Within r²SCANh, GaAuS2 (Fdd2) is found to have a volume of the unit cell (Z = 8) of 704.0 Å³.